Computed values

We ran DFT (r2SCAN) on tetragonal Sr2Zn3Ga5 [P-4m2] and found that its interband part of Im ε(ω) at a photon energy of 3 eV is 17 and its interband part of Im ε(ω) at a photon energy of 5 eV is 5.3.
We ran r²SCAN+rVV10 on orthorhombic Au3Bi2Sb [Cmcm] and found that its interband part of Im ε(ω) at a photon energy of 0.5 eV is 104, its interband part of Im ε(ω) at a photon energy of 0.75 eV is 41, its interband part of Im ε(ω) at a photon energy of 1 eV is 27, its interband part of Im ε(ω) at a photon energy of 1.25 eV is 19, its interband part of Im ε(ω) at a photon energy of 1.5 eV is 14 and its interband part of Im ε(ω) at a photon energy of 2 eV is 14.
We ran DFT (r2SCAN) on tetragonal SrNi4Sn2 [I4/mcm] and found that its interband part of Im ε(ω) at a photon energy of 0.5 eV is 65, its interband part of Im ε(ω) at a photon energy of 0.75 eV is 41, its interband part of Im ε(ω) at a photon energy of 1 eV is 29, its interband part of Im ε(ω) at a photon energy of 1.25 eV is 21, its interband part of Im ε(ω) at a photon energy of 1.5 eV is 16 and its interband part of Im ε(ω) at a photon energy of 2 eV is 9.2.
When Y3RuGa3 [C2/m] is calculated with DFT (r2SCAN), the interband part of Im ε(ω) at a photon energy of 3 eV is 9.8 and the interband part of Im ε(ω) at a photon energy of 5 eV is 8.6.
We ran DFT (r2SCAN) on monoclinic Ba3Cu4Ga2 [C2/m] and found that its interband part of Im ε(ω) at a photon energy of 3 eV is 5.7 and its interband part of Im ε(ω) at a photon energy of 5 eV is 4.3.
We ran DFT (r2SCAN) on Cu2AuIn [Pmmn] and found that its interband part of Im ε(ω) at a photon energy of 0.5 eV is 32, its interband part of Im ε(ω) at a photon energy of 0.75 eV is 23, its interband part of Im ε(ω) at a photon energy of 1 eV is 12, its interband part of Im ε(ω) at a photon energy of 1.25 eV is 9.0, its interband part of Im ε(ω) at a photon energy of 1.5 eV is 7.3 and its interband part of Im ε(ω) at a photon energy of 2 eV is 5.7.
When tetragonal Pt5CuSi [P4/mmm] is calculated with DFT (r2SCAN), the interband part of Im ε(ω) at a photon energy of 3 eV is 12 and the interband part of Im ε(ω) at a photon energy of 5 eV is 5.8.
We ran DFT (r2SCAN) on hexagonal HfNb2AlC2 [P63/mmc] and found that its interband part of Im ε(ω) at a photon energy of 0.5 eV is 22, its interband part of Im ε(ω) at a photon energy of 0.75 eV is 22, its interband part of Im ε(ω) at a photon energy of 1 eV is 21, its interband part of Im ε(ω) at a photon energy of 1.25 eV is 21, its interband part of Im ε(ω) at a photon energy of 1.5 eV is 22 and its interband part of Im ε(ω) at a photon energy of 2 eV is 19.
We ran DFT (r2SCAN) on cubic PdSnAs [F-43m] and found that its interband part of Im ε(ω) at a photon energy of 0.5 eV is 38, its interband part of Im ε(ω) at a photon energy of 0.75 eV is 5.2, its interband part of Im ε(ω) at a photon energy of 1 eV is 4.4, its interband part of Im ε(ω) at a photon energy of 1.25 eV is 13, its interband part of Im ε(ω) at a photon energy of 1.5 eV is 17 and its interband part of Im ε(ω) at a photon energy of 2 eV is 24.
We ran DFT (r2SCAN) on Ti5Re4Ga [P4/mmm] and found that its interband part of Im ε(ω) at a photon energy of 3 eV is 20 and its interband part of Im ε(ω) at a photon energy of 5 eV is 15.
We ran DFT (r2SCAN) on tetragonal Au8Zn [I4/mmm] and found that its interband part of Im ε(ω) at a photon energy of 0.5 eV is 65, its interband part of Im ε(ω) at a photon energy of 0.75 eV is 21, its interband part of Im ε(ω) at a photon energy of 1 eV is 11, its interband part of Im ε(ω) at a photon energy of 1.25 eV is 7.0, its interband part of Im ε(ω) at a photon energy of 1.5 eV is 4.9 and its interband part of Im ε(ω) at a photon energy of 2 eV is 2.6.
When orthorhombic Sr2CaN [Immm] is calculated with r²SCAN+rVV10, the interband part of Im ε(ω) at a photon energy of 3 eV is 4.2 and the interband part of Im ε(ω) at a photon energy of 5 eV is 2.5.